Calculated properties

NdCu2Ge2 (I4/mmm, no. 139)
functional: r²SCAN
cell volume V (Z = 2): 174.2 Å³
volume per atom: 17.42 Å³

Ti2AgC (P63/mmc, no. 194)
functional: r²SCAN
cell volume V: 112.9 Å³
number of formula units Z: 2

Fe3Ni (P4/mmm, no. 123)
functional: GGA-PBEsol
cell volume V (4 atoms): 44.24 Å³

TlBiP2Se6 (P21, no. 4)
functional: r²SCAN
cell volume V (Z = 2): 559.6 Å³
volume per atom: 27.98 Å³

OsSbS (P21/c, no. 14)
functional: r2SCAN+rVV10
cell volume V (Z = 4): 221.9 Å³
volume per atom: 18.49 Å³

TiSiCSn (P3m1, no. 156)
functional: SevenNet-l3i5 (machine-learned potential)
cell volume V (8 atoms): 149.7 Å³
volume per atom: 18.72 Å³

BAl3N4 (P-43m, no. 215)
functional: GGA-PBE
cell volume V (8 atoms): 75.06 Å³

Au6CdPb (Pmm2)
functional: MS-PBEl
cell volume V (8 atoms): 150.5 Å³
volume per atom: 18.81 Å³

Nb4AlSiC2 (P-6m2, no. 187)
functional: r²SCAN
cell volume V: 113.9 Å³
number of atoms in the cell: 8

InGaAl8N10 (P4/m)
functional: DFT-LDA
cell volume V: 174.1 Å³
number of formula units Z: 1

BeSO4 (F-43m, no. 216)
functional: DFT-LDA
cell volume V: 352.6 Å³
number of atoms in the cell: 24
volume per atom: 14.69 Å³

metacinnabar (HgS)
functional: MACE-MPA-0 (machine-learned potential)
cell volume V (8 atoms): 217.1 Å³
volume per atom: 27.14 Å³

Ti3NbC4 (R-3m)
functional: r2SCAN-L
cell volume V (hexagonal axes, Z = 3): 251.0 Å³

Ta2RuCo5 (Cmmm)
functional: r²SCAN
cell volume V (16 atoms): 195.1 Å³

LaN (I-43m)
functional: SevenNet-0 (machine-learned potential)
cell volume V: 447.8 Å³
number of formula units Z: 8

HfCo2B2 (I4/mmm)
functional: r²SCAN
cell volume V: 100.0 Å³
number of formula units Z: 2
volume per atom: 10.00 Å³